formula	symmetry	system	method	remark	result	experiment
trigonal CaScCu2Ge2	P-3m1	-	DFT-PBEsol	-	ρ(300 K) 40 uOhm cm	-
Ag (001) in contact with Ti-terminated 211 MAX-structured Ti2AlC (0001)	-	-	r²SCAN+rVV10	-	interfacial cleavage energy 3.10 J m-2; W_adh (upper limit 2 × metal surface energy) 2.59 J m-2; wetting angle 0 °; interfacial separation 2.30 Å	-
cubic Ca6Sn2NF	Fm-3m	-	DFT-r2SCAN	-	Ca–N nearest-neighbor distance 2.36 Å; Ca–F nearest-neighbor distance 2.53 Å; Ca–Sn nearest-neighbor distance 3.46 Å	-
monoclinic LaMg3Ag2	C2/m	-	DFT-r2SCAN	-	La 5d projected DOS at the Fermi level (states/eV per La atom) 1.87; La 4f projected DOS at the Fermi level (states/eV per La atom) 0.12; Ag 4d projected DOS at the Fermi level (states/eV per Ag atom) 0.052	-
tetragonal Sr4CaAg	P4/mmm	-	DFT-r2SCAN	-	Sr–Ag nearest-neighbor distance 3.41 Å; Sr–Sr nearest-neighbor distance 3.74 Å; Ca–Ca nearest-neighbor distance 4.04 Å	-
amorphous C67H33 at 2.654 g/cm³	-	-	r²SCAN+rVV10	a learned potential made the glass; the glass is under strong stress; this method failed its lab check; its conductivities tend to be low	harmonic Allen-Feldman heat conductivity at 300 K 1.78 W/m·K; thermal diffusivity κ/(ρc) at 300 K 0.905 mm²/s	-
Amm2 La4O4Se3 (010)/P4/nbm BaAl2Te4 (100) interface	-	-	r²SCAN+rVV10 with HSE06 band edges	-	valence band lineup (La4O4Se3 measured from BaAl2Te4) 0.36 eV; conduction band lineup (La4O4Se3 measured from BaAl2Te4) 0.57 eV	-
LiNbO3	R3	-	DFT-HSE06	-	calculated Eg (direct) 4.84 eV; calculated Eg (with SOC) 4.70 eV; ρ 4.55 g/cm³; energy above the lowest-energy combination of other phases 39 meV/atom	LiNbO3 (R3c): smallest direct gap = 4.3 eV (single crystal, 298 K, direct transition), optical gap = 3.8 eV (single crystal, approximate, absorption edge at 330 nm); LiNbO3 (trigonal, R3c): density = 4.64 g/cm³ (X-ray density)
YMg2AgAu4	R-3m	-	DFT-r2SCAN	-	EFG asymmetry parameter η at the Ag site 0.00	-
Ca3Pt2Rh2Ge4	Immm	neutral Rh-on-Ge antisite (3-fold site), 33-atom cell, from the pure elements	DFT-r2SCAN	-	formation energy 1.0 eV	-
orthorhombic CrSeI	Pmmn	isolated sheet, thickness 1 layer	DFT-r2SCAN	-	surface ionization potential 5.9 eV	-
Ti2RuNi2Al5	P4/mmm	-	PET-OMat-S (machine-learned potential)	-	mean atomic volume 14 A^3/atom	-
C11H7ClO3	P-1	-	DFT-HSE06	-	calculated VBM–CBM gap 3.9 eV	-
orthorhombic La5Ni2In4	Pbam	-	DFT-r2SCAN	-	DOS at the Fermi level 0.70 per eV per atom	-
Ir on GaSb(001)	-	-	r²SCAN with HSE06 band edges	this method failed a lab check: a barrier's change between two contacts on one III–V crystal; this method failed a lab check: a barrier's change between two nitrides or other such compounds on Si or Ge	Schottky barrier height for electrons 0.58 eV; Schottky barrier height for holes -0.04 eV	-
rhombohedral GaAl7O12	R-3	-	DFT-r2SCAN	-	wavenumber shift per unit pressure of the highest-lying mode 3.6 cm-1/GPa; mode Grüneisen parameter γ(ω_max) 1.15; γ_min for phonon modes with ω ≥ 50 cm-1 0.65; bulk modulus (K) 254 GPa	-
trigonal Al6Se5S	P3m1	-	PBEsol+D3(BJ)	-	electron effective mass m* 0.50 mₑ	-
rhombohedral Cd2Zn3S3Se2	R3m	-	PBE0	-	calculated VBM–CBM gap 3.0 eV	-
orthorhombic rubidium tetrafluoroferrate(III) (RbFeF4)	Pbcm	-	r²SCAN+U	-	rubidium 4p occupation number per atom 6.0; occupied Rb 4p band center relative to the valence band maximum -7.30 eV; iron 3d occupation number per atom 5.5; occupied Fe 3d band center relative to the valence band maximum -5.16 eV; fluorine 2p occupation number per atom 5.7; occupied F 2p band center relative to the valence band maximum -2.18 eV	-
tetragonal Ti2AgZn	P4/mmm	-	DFT-r2SCAN	-	Zn-site Vzz -4.66 ×10²¹ V/m²; EFG asymmetry parameter η at the Zn site 0.00; absolute value of the nuclear quadrupole coupling constant of zinc 13.8 MHz; Zn NQR frequency ν_NQR (highest line) 4.13 MHz	-
orthorhombic Ag3P2O7	Imma	-	DFT-r2SCAN	-	silver 4d occupation number per atom 9.7; occupied Ag 4d band center relative to the valence band maximum -2.36 eV; phosphorus 3p occupation number per atom 1.1; occupied P 3p band center relative to the valence band maximum -6.52 eV; oxygen 2p occupation number per atom 5.0; occupied O 2p band center relative to the valence band maximum -4.35 eV	-
hexagonal CsMo3Se3	P63/m	free holes	r²SCAN + spin-orbit coupling	The undoped crystal's own electrons and holes change the coefficient by 10 μV/K or more up to 10²⁰ per cm³ at 300 K, up to 10²⁰ at 600 K and up to 10²⁰ at 900 K, and the second set's often at heavier doping and lower temperature too. Those values, of which some even have their sign reversed, hang on the gap, and on giving electrons and holes the same relaxation time. r2SCAN usually makes a gap too narrow. HSE06 gives these bands a gap of 0.02 eV	S (600 K, doping 1e+18 cm⁻³) -2 μV/K; S (600 K, doping 1e+19 cm⁻³) -2 μV/K; S (600 K, doping 1e+20 cm⁻³) -2 μV/K	-
triclinic Se2S	P1	-	r²SCAN + spin-orbit coupling	The undoped crystal's own electrons and holes change the coefficient by 10 μV/K or more up to 10¹⁸ per cm³ at 900 K, and the second set's often at heavier doping and lower temperature too. Those values hang on the gap, and on giving electrons and holes the same relaxation time. r2SCAN usually makes a gap too narrow. HSE06 gives these bands a gap of 1.95 eV	thermoelectric power of the undoped crystal along its lowest-resistivity direction at 900 K -677 μV/K; intrinsic Seebeck coefficient along the second most conductive axis at 900 K -568 μV/K; Seebeck coefficient S of the undoped material at 900 K along the principal axis of lowest conductivity 273 μV/K	-
L12 CrPt3	-	biaxial ε∥ = +0.75%, (001) plane	r²SCAN+SOC	-	near-Fermi-level density of states (DOS, window half-width ≈ 0.2 eV) 1.214 states/eV per atom; maximum local spin moment 3.227 Bohr magnetons; maximum absolute local orbital moment 0.151 Bohr magnetons	unstrained CrPt3 (Pm-3m): ordered moment = 2.22 μB (for Cr, 300 K, ordered alloy)